First-principles data

r2SCAN predicts that cubic Mg3Ga (Pm-3m) (remark: metallic, and in good metals electrons carry most of the heat) has an electronic thermal conductivity by Wiedemann Franz at 300 K of 90 W/(m K), a bulk over shear modulus of 1.81, a longitudinal sound speed of 5.26 km/s, a transverse sound speed of 2.97 km/s, a mean sound speed of 3.30 km/s, a Debye temperature of 362 K and a minimum lattice thermal conductivity of 0.84 W/(m K).

r2SCAN predicts that orthorhombic SmTmS3 (Pnma) has a mean electron mass of 0.39 m_e.